DFT results

When BaTbMn<sub>2</sub>O<sub>6</sub> (space group Cmmm) is calculated with r²SCAN+U, the nearest-neighbour bond length d(Mn–O) is 1.91 Å, the nearest-neighbour bond length d(Tb–O) is 2.39 Å and the nearest-neighbour bond length d(Ba–O) is 2.66 Å.